DFT (r2SCAN) run on Y2Fe14B (P42/mnm) finished: net magnetic moment = 33.08 μB per formula unit
DFT (r2SCAN) run on orthorhombic Co6FeMn5 (#65) finished: total spin moment = 25.25 μB per formula unit